- ordered In0.75Al0.25N (I-42m): r2SCAN+rVV10 volume of the conventional unit cell 224.0 Å³, number of atoms in the cell 16